BeAl in R-3m / DFT (LDA) / unit-cell volume (hexagonal axes, Z = 3) 74.83 Å³ / volume per atom 12.47 Å³
BiAsTeSe2 in P3m1 / r²SCAN+D4 / unit-cell volume (5 atoms) 141.5 Å³ / volume per atom 28.30 Å³
hexagonal lanthanum trichloride / DFT-r2SCAN / unit-cell volume (8 atoms) 214.4 Å³
CsCl-type RuTi / DFT-r2SCAN / unit-cell volume (2 atoms) 28.91 Å³
InAsSnS in R3m / SevenNet-l3i5 (machine-learned potential) / unit-cell volume (hexagonal axes) 339.9 Å³ / number of formula units Z 3 / volume per atom 28.32 Å³
pyrite-type CdSe2 / DFT-PBEsol / unit-cell volume 289.6 Å³ / number of atoms in the cell 12 / volume per atom 24.13 Å³
Na2MgBr4 in Cmmm / r²SCAN+rVV10 / unit-cell volume 386.8 Å³ / number of atoms in the cell 14
Hf5Sc2N3 in R-3m / DFT-PBEsol / unit-cell volume (hexagonal axes) 477.9 Å³ / number of formula units Z 3
MgSc2Au in Fm-3m / r²SCAN-L / unit-cell volume (16 atoms) 328.0 Å³
DyBi2O4Cl in P4/mmm / DFT-HSE06 / unit-cell volume 133.4 Å³ / number of atoms in the cell 8
Ni2Pd3Pt in P4/mmm / DFT-r2SCAN / unit-cell volume 82.02 Å³ / number of atoms in the cell 6
Ca4Pt4SiGe3 in R3 / SevenNet-l3i5 (machine-learned potential) / unit-cell volume (hexagonal axes) 816.1 Å³ / number of atoms in the cell 36
Be3MgO4 in Amm2 / MACE-MPA-0 (machine-learned potential) / unit-cell volume (Z = 2) 137.4 Å³ / volume per atom 8.590 Å³
BeGeP2 in I-42d / DFT (LDA) / unit-cell volume 271.3 Å³ / number of atoms in the cell 16
TaMnSi in Pnma / DFT-r2SCAN / unit-cell volume 166.4 Å³ / number of atoms in the cell 12
MgZn5 in R32 / PET-OMAD-S (machine-learned potential) / unit-cell volume (hexagonal axes, Z = 3) 267.3 Å³ / volume per atom 14.85 Å³
KSnO2F in Pmma / DFT-r2SCAN / unit-cell volume 137.5 Å³ / number of formula units Z 2
Ga3AlN3Sb in R3m / HISS / unit-cell volume (hexagonal axes, Z = 3) 356.1 Å³
Li2LaBiTe4 in P2/m / DFT-r2SCAN / unit-cell volume (8 atoms) 248.2 Å³ / volume per atom 31.02 Å³
Ba2GePo2S2 in P21/m / r²SCAN+rVV10 / unit-cell volume (14 atoms) 458.4 Å³
Li13Si3 in Pm-3m / DFT-PBE / unit-cell volume (16 atoms) 247.0 Å³
Zr3NbN4 in Pm-3m / PET-OMAD-S (machine-learned potential) / unit-cell volume (Z = 1) 91.62 Å³ / volume per atom 11.45 Å³
Ni5O8 in Imm2 / r²SCAN+U / unit-cell volume (26 atoms) 261.8 Å³
TaVBe in Imma / DFT-r2SCAN / unit-cell volume (12 atoms) 160.0 Å³